Crystal, Symmetry, Theory, Remark, Result
Rb₂GdErS₄, No. 164, r2SCAN+rVV10, 4f levels left out, energy above the hull (EAH) 3 meV/atom; crystal density 4.81 g/cm³; net magnetic moment excluding Er 4f moments 0.00 μB per formula unit
Ca₄As₂Te, No. 227, r2SCAN+rVV10, -, electron occupation of the 4s subshell per arsenic atom 1.8; barycentre of the filled part of the As 4s band referenced to the valence band edge Ev -8.86 eV; electron occupation of the 4p subshell per arsenic atom 5.0; barycentre of the filled part of the As 4p band referenced to the valence band edge Ev -0.69 eV; electron occupation of the 5s subshell per tellurium atom 1.8; barycentre of the filled part of the Te 5s band referenced to the valence band edge Ev -9.96 eV